Computed values

A hydrogen interstitial defect in NaLaGa4S8 (Fddd, #70) was studied in HSE06 hybrid DFT, where its E(1+/1-) - E_VBM equals 2.20 eV and its E_CBM - E(1+/1-) equals 1.02 eV. Within HSE06 hybrid DFT, a vacancy on the carbon sublattice in C6H5Cl2NaO4S (P21/c, #14) (crystallographic site 4e, x/a = 0.42, y/b = 0.07, z/c = 0.75) is found to have an E(1+/0) - E_VBM of 0.19 eV and an E_CBM - E(1+/0) of 4.60 eV.